First-principles data

Crystal; Symmetry; Theory; Remark; Result
Cu2InGaO4; P2/m; DFT (LDA); -; "cell volume 95.26 Å³; number of atoms in the cell 8; volume per atom 11.91 Å³"
PbGe₃O₈; Cmmm, orthorhombic; DFT-PBE; -; "cell volume (Z = 2) 261.7 Å³; volume per atom 10.91 Å³"
Hf6FeCo2N6; Fmmm; DFT-r2SCAN; -; "cell volume 692.5 Å³; number of atoms in the cell 60; volume per atom 11.54 Å³"
BaLaAu₄; Cmmm, orthorhombic; DFT-PBEsol; -; "cell volume (Z = 2) 305.0 Å³; volume per atom 25.41 Å³"
Li2MgAl20; I4/mmm; DFT-r2SCAN; -; "cell volume 752.6 Å³; number of atoms in the cell 46"
ThPt₁₂; R3̄m, rhombohedral; DFT-r2SCAN; -; "cell volume (hexagonal axes) 679.8 Å³; number of atoms in the cell 39; volume per atom 17.43 Å³"
NbMo₃; Immm, orthorhombic; DFT-r2SCAN; -; "cell volume 129.5 Å³; number of formula units Z 2"
HfNbMo; Imma; r²SCAN+SOC; -; "cell volume 225.6 Å³; number of formula units Z 4"
β-PdBi₂; -; r²SCAN+rVV10; -; "cell volume 147.7 Å³; number of formula units Z 2"
BaCuGe; P6̄m2, hexagonal; r²SCAN+SOC; -; "cell volume (Z = 1) 77.91 Å³; volume per atom 25.97 Å³"
LaPdSb; F4̄3m, cubic; DFT-PBEsol; -; "cell volume 307.0 Å³; number of atoms in the cell 12; volume per atom 25.58 Å³"
CeOHI; R3̄m, rhombohedral; rVV10; -; "cell volume (hexagonal axes) 457.6 Å³; number of atoms in the cell 24"
CaMgSi; Pnma, orthorhombic; revPBE+D3; -; "cell volume 258.8 Å³; number of atoms in the cell 12"
NbB12; Fm-3m; LAK; -; "cell volume 398.8 Å³; number of atoms in the cell 52"
AgCuF6; P312; DFT-r2SCAN; -; "cell volume 96.22 Å³; number of atoms in the cell 8; volume per atom 12.03 Å³"
ZrMo₄O₁₄; P1̄, triclinic; rev-vdW-DF2; -; cell volume (Z = 1) 285.8 Å³
Hf₂MoWO₁₀; Pm, monoclinic; DFT-r2SCAN; -; cell volume (14 atoms) 179.8 Å³
GeSiO4; P-421m; PET-OMAD-S (machine-learned potential); -; cell volume (12 atoms) 103.3 Å³
Li₂VNbO₆; R3̄, rhombohedral; SevenNet-0 (machine-learned potential); -; "cell volume (hexagonal axes, 30 atoms) 309.1 Å³; volume per atom 10.30 Å³"
MoMn₄C₂; P2₁, monoclinic; DFT-r2SCAN; -; "cell volume 163.4 Å³; number of formula units Z 2; volume per atom 11.67 Å³"
GdRuO₃ perovskite; -; DFT-r2SCAN; -; "cell volume 234.2 Å³; number of atoms in the cell 20"
AgAl; P3̄m1, trigonal; DFT-r2SCAN; -; cell volume (4 atoms) 66.18 Å³
Zr₃O₂; R3̄c, rhombohedral; DFT-r2SCAN; -; "cell volume (hexagonal axes, 30 atoms) 431.4 Å³; volume per atom 14.38 Å³"
Ag₂Si; R3̄m, rhombohedral; DFT-r2SCAN; -; "cell volume (hexagonal axes) 312.5 Å³; number of atoms in the cell 18"
C15 TaCo₂; -; DFT-r2SCAN; -; "cell volume (Z = 8) 307.9 Å³; volume per atom 12.83 Å³"
Ag2CdSnSTe3; Cm; DFT-PBEsol; -; "cell volume (Z = 2) 483.9 Å³; volume per atom 30.24 Å³"
FeGe; Pm3̄m, cubic; rVV10; -; "cell volume 25.05 Å³; number of formula units Z 1; volume per atom 12.53 Å³"
Pb2O3; Pnma; DFT-HSE06; -; "cell volume 363.0 Å³; number of formula units Z 4; volume per atom 18.15 Å³"
As₄Te₃; R3̄m, rhombohedral; r²SCAN+rVV10; -; "cell volume (hexagonal axes) 1092 Å³; number of atoms in the cell 42"
Mg₄CdZnTe₂Se₄; P2₁, monoclinic; r²SCAN+rVV10; -; "cell volume (Z = 2) 667.2 Å³; volume per atom 27.80 Å³"
VO; F4̄3m, cubic; MACE-MPA-0 (machine-learned potential); not the ground state; "cell volume 99.46 Å³; number of atoms in the cell 8"
Sn₂PtS₆; P3̄m1, trigonal; rev-vdW-DF2; -; "cell volume 193.3 Å³; number of formula units Z 1"